DFT results

crystal, space group, system, functional, result
Ag3VO4, P-43n, -, "a learned potential, on slabs that it relaxed and DFT didn't", "mean surface energy γ of the equilibrium morphology (slabs relaxed by ML force field, not by DFT) 0.55 J/m²; surface area share of the dominant form in the equilibrium morphology (slabs relaxed by ML potential, not DFT) 71 %; Wulff shape flatness (MLIP-relaxed slabs, no DFT relaxation) 1; elongation of the Wulff construction from slabs optimized with a machine learning interatomic potential but not with DFT 1; sphericity of the equilibrium crystal shape from slabs relaxed with a machine-learning potential rather than DFT 0.94"
Sc2InS, P63/mmc, face: (0 0 1), "a learned potential, on slabs that it relaxed and DFT didn't", "mean surface energy γ of the equilibrium morphology (slabs relaxed by ML force field, not by DFT) 1.25 J/m²; surface area share of the dominant form in the equilibrium morphology (slabs relaxed by ML potential, not DFT) 43 %; Wulff shape flatness (MLIP-relaxed slabs, no DFT relaxation) 1; elongation of the Wulff construction from slabs optimized with a machine learning interatomic potential but not with DFT 1.44; sphericity of the equilibrium crystal shape from slabs relaxed with a machine-learning potential rather than DFT 0.93; {001} contribution to the surface area of the equilibrium crystal shape (ECS), from slabs optimized with an ML potential rather than DFT 3.1 %"
GeSb4Se7, C2/m, -, "a learned potential, on slabs that it relaxed and DFT didn't", "mean surface energy γ of the equilibrium morphology (slabs relaxed by ML force field, not by DFT) 0.34 J/m²; surface area share of the dominant form in the equilibrium morphology (slabs relaxed by ML potential, not DFT) 29 %; Wulff shape flatness (MLIP-relaxed slabs, no DFT relaxation) 1.31; elongation of the Wulff construction from slabs optimized with a machine learning interatomic potential but not with DFT 1.01; sphericity of the equilibrium crystal shape from slabs relaxed with a machine-learning potential rather than DFT 0.93"